TM run on Mg3Be3Se5Te (P3m1) finished: effective mass of electrons = 0.39 m0
r2SCAN+U+rVV10 run on monoclinic InVF3 (C2/m) finished: E_above_hull = 100 meV atom⁻¹, crystallographic density Dx = 4.46 g/cc